AlIn$_2$P$_2$Sb in I$\bar{4}$m2, no. 119 | PET-MAD-S 1.6 (machine-learned potential) | V/N: 26.5 A^3/atom
AlGaN$_2$ in P4/mmm, no. 123, -1.2% biaxial strain in the (001) plane | PBEsol | V/N: 8.7 A^3/atom
PaSe$_6$U$_2$ in P$\bar{6}$2m, no. 189 | HSE06 | V/N: 23.7 A^3/atom
Cs$_2$NNbO$_2$ in Pnma, no. 62 | r2SCAN+rVV10 | V/N: 24.0 A^3/atom
CaCl$_3$Li in C2/m, no. 12 | r2SCAN | V/N: 25.1 A^3/atom
Ag$_8$Se$_3$Te$_5$ in P1, no. 1 | PBE | V/N: 26.4 A^3/atom
Na2MgP in P4/nmm | PBEsol | V/N: 24.9 A^3/atom
AsBaHMg in Pmn2$_1$, no. 31 | r2SCAN | V/N: 22.3 A^3/atom